Computed values

[r2SCAN] orthorhombic SmAlO3: lattice thermal conductivity in its best direction at 300 K by the Boltzmann equation in r2SCAN = 9.84 W/(m K)
[r2SCAN+rVV10] chalcopyrite ZnSnAs2 [I-42d]: lattice thermal conductivity in its best direction at 300 K by the Boltzmann equation in r2SCAN = 18.69 W/(m K)
[r2SCAN] Be2GeO4 [Pc], temperature: 300: lattice thermal conductivity in its best direction at 300 K by the Boltzmann equation in r2SCAN = 60.26 W/(m K), mean lattice thermal conductivity with one isotope of each element at 300 K by the Boltzmann equation in r2SCAN = 55.21 W/(m K), share of the heat-carrying phonons' scattering that is by four-phonon collisions at 300 K by the Boltzmann equation in r2SCAN = 2.0 %, free path beyond which half of the heat is carried at 300 K by the Boltzmann equation in r2SCAN = 267.2 nm, lattice thermal conductivity along a at 300 K by the Boltzmann equation in r2SCAN = 52.79 W/(m K), lattice thermal conductivity along b at 300 K by the Boltzmann equation in r2SCAN = 42.76 W/(m K)
[r2SCAN] Sr3AsP [Pnma], temperature: 300: lattice thermal conductivity in its best direction at 300 K by the Boltzmann equation in r2SCAN = 2.32 W/(m K), mean lattice thermal conductivity with one isotope of each element at 300 K by the Boltzmann equation in r2SCAN = 1.69 W/(m K), share of the heat-carrying phonons' scattering that is by four-phonon collisions at 300 K by the Boltzmann equation in r2SCAN = 8.9 %, free path beyond which half of the heat is carried at 300 K by the Boltzmann equation in r2SCAN = 13.2 nm, lattice thermal conductivity along a at 300 K by the Boltzmann equation in r2SCAN = 1.61 W/(m K), lattice thermal conductivity along b at 300 K by the Boltzmann equation in r2SCAN = 2.32 W/(m K)
[r2SCAN] Lu2O3 [Ia-3], temperature: 300: lattice thermal conductivity in its best direction at 300 K by the Boltzmann equation in r2SCAN = 13.79 W/(m K), mean lattice thermal conductivity with one isotope of each element at 300 K by the Boltzmann equation in r2SCAN = 13.85 W/(m K), share of the heat-carrying phonons' scattering that is by four-phonon collisions at 300 K by the Boltzmann equation in r2SCAN = 2.0 %, free path beyond which half of the heat is carried at 300 K by the Boltzmann equation in r2SCAN = 157.7 nm, lattice thermal conductivity along a at 300 K by the Boltzmann equation in r2SCAN = 13.79 W/(m K), lattice thermal conductivity along b at 300 K by the Boltzmann equation in r2SCAN = 13.79 W/(m K); vs experiment: thermal conductivity = 12.5 W/(m K) (cubic)
[r2SCAN] AcAs [Fm-3m]: lattice thermal conductivity in its best direction at 300 K by the Boltzmann equation in r2SCAN = 10.10 W/(m K), rise in the lattice thermal conductivity in r2SCAN at 300 K with one isotope of each element = 0 %
[r2SCAN] ZnBe3Se4 [I-42m], temperature: 300: lattice thermal conductivity in its best direction at 300 K by the Boltzmann equation in r2SCAN = 26.11 W/(m K), mean lattice thermal conductivity with one isotope of each element at 300 K by the Boltzmann equation in r2SCAN = 29.69 W/(m K), share of the heat-carrying phonons' scattering that is by four-phonon collisions at 300 K by the Boltzmann equation in r2SCAN = 5.8 %, free path beyond which half of the heat is carried at 300 K by the Boltzmann equation in r2SCAN = 189.2 nm, lattice thermal conductivity along a at 300 K by the Boltzmann equation in r2SCAN = 26.11 W/(m K), lattice thermal conductivity along b at 300 K by the Boltzmann equation in r2SCAN = 26.11 W/(m K)
[r2SCAN+rVV10] Pt2SnS6 [P-3m1], temperature: 300: lattice thermal conductivity in its best direction at 300 K by the Boltzmann equation in r2SCAN = 67.94 W/(m K), mean lattice thermal conductivity with one isotope of each element at 300 K by the Boltzmann equation in r2SCAN = 46.72 W/(m K), share of the heat-carrying phonons' scattering that is by four-phonon collisions at 300 K by the Boltzmann equation in r2SCAN = 4.6 %, free path beyond which half of the heat is carried at 300 K by the Boltzmann equation in r2SCAN = 150.5 nm, lattice thermal conductivity along a at 300 K by the Boltzmann equation in r2SCAN = 67.94 W/(m K), lattice thermal conductivity along b at 300 K by the Boltzmann equation in r2SCAN = 67.94 W/(m K)
[r2SCAN+rVV10] In2O(PO4) [P-1]: lattice thermal conductivity in its best direction at 300 K by the Boltzmann equation in r2SCAN = 5.47 W/(m K)
[r2SCAN+rVV10] AgZnGaSe3 [Cm]: lattice thermal conductivity in its best direction at 300 K by the Boltzmann equation in r2SCAN = 2.34 W/(m K)
[r2SCAN] CdTe, temperature: 300: lattice thermal conductivity in its best direction at 300 K by the Boltzmann equation in r2SCAN = 6.18 W/(m K), mean lattice thermal conductivity with one isotope of each element at 300 K by the Boltzmann equation in r2SCAN = 6.31 W/(m K), share of the heat-carrying phonons' scattering that is by four-phonon collisions at 300 K by the Boltzmann equation in r2SCAN = 29.3 %, free path beyond which half of the heat is carried at 300 K by the Boltzmann equation in r2SCAN = 186.6 nm, lattice thermal conductivity along a at 300 K by the Boltzmann equation in r2SCAN = 6.18 W/(m K), lattice thermal conductivity along b at 300 K by the Boltzmann equation in r2SCAN = 6.18 W/(m K); vs experiment: thermal conductivity = 5.85 W/(m K) (sphalerite, 300 K)
[r2SCAN] cristobalite-type BAsO4, temperature: 300, grain: 20: lattice thermal conductivity in its best direction at 300 K by the Boltzmann equation in r2SCAN = 44.63 W/(m K), mean lattice thermal conductivity with one isotope of each element at 300 K by the Boltzmann equation in r2SCAN = 42.35 W/(m K), share of the heat-carrying phonons' scattering that is by four-phonon collisions at 300 K by the Boltzmann equation in r2SCAN = 11.1 %, free path beyond which half of the heat is carried at 300 K by the Boltzmann equation in r2SCAN = 81.2 nm, lattice thermal conductivity along a at 300 K by the Boltzmann equation in r2SCAN = 44.63 W/(m K), lattice thermal conductivity along b at 300 K by the Boltzmann equation in r2SCAN = 44.63 W/(m K)